{"compound": "HgF₂(111) on an ε-GaSe(0001) substrate", "method": "r²SCAN+rVV10", "interface separation energy [J/m²]": 0.50, "shortest nearest-neighbour distance across the interface [Å]": 3.19, "interface dipole [eV]": 1.32}